Calculated properties

r2SCAN meta-GGA gives AgScF5 (Immm) a mean-field critical temperature of 50 K, a Curie-Weiss temperature θ_CW of -50 K, a bandwidth of spin-wave excitations of 26 meV, a maximum spin-wave velocity of 22 km/s and a slowest magnon speed of 2.6 km/s.

r2SCAN meta-GGA gives Fe2Hf3Zn3 (P-62m) a mean-field critical temperature of 1040 K, a Curie-Weiss temperature θ_CW of 1040 K and a bandwidth of spin-wave excitations of 601 meV.

r2SCAN meta-GGA predicts that CrSe3Y (Pnma) has a mean-field critical temperature of 247 K, a Curie-Weiss temperature θ_CW of 247 K and a bandwidth of spin-wave excitations of 69 meV.

r2SCAN meta-GGA gives La3Zn4Zr (P4/mmm) a mean-field critical temperature of 64 K, a Curie-Weiss temperature θ_CW of -64 K and a bandwidth of spin-wave excitations of 57 meV.

r2SCAN+U+rVV10 predicts that RbCu2SnCl8 (P-1) has a mean-field critical temperature of 288 K, a Curie-Weiss temperature θ_CW of 226 K, a bandwidth of spin-wave excitations of 563 meV and a maximum spin-wave velocity of 31 km/s.

r2SCAN meta-GGA predicts that Ag2Cl2Cs3F5 (I4/mmm) has a mean-field critical temperature of 303 K.

r2SCAN meta-GGA gives Ca2MnSb2 (Cmc21) a mean-field critical temperature of 220 K and a Curie-Weiss temperature θ_CW of -277 K.

r2SCAN+rVV10 predicts that FeIn2SeTe3 (P1) has a mean-field critical temperature of 39 K, a Curie-Weiss temperature θ_CW of -74 K, a bandwidth of spin-wave excitations of 7.3 meV and a maximum spin-wave velocity of 6.2 km/s.

r2SCAN+rVV10 gives C10H12MnN2O6 (C2/c) a mean-field critical temperature of 14 K, a Curie-Weiss temperature θ_CW of -14 K, a bandwidth of spin-wave excitations of 1.4 meV, a maximum spin-wave velocity of 0.90 km/s and a slowest magnon speed of 0.05 km/s.

r2SCAN meta-GGA predicts that CaF8GdNa2 (I-4m2) has a mean-field critical temperature of 103 K, a Curie-Weiss temperature θ_CW of 103 K and a bandwidth of spin-wave excitations of 14 meV.

r2SCAN meta-GGA predicts that Ti3Cu2Ga (P4/mmm) has a mean-field critical temperature of 278 K and a bandwidth of spin-wave excitations of 424 meV.

r2SCAN meta-GGA gives Al3FeSi2Ti3 (P-62m) a mean-field critical temperature of 212 K and a maximum spin-wave velocity of 44 km/s.